Calculated properties

Formula; Space group; Theory; Young's modulus in HSE06 [GPa]; Shear modulus [GPa]; Bulk modulus in HSE06 [GPa]; Polycrystalline Poisson's ratio
O7 Sr1 Ti3; No. 11; HSE06; 175; 67.7; 143; 0.295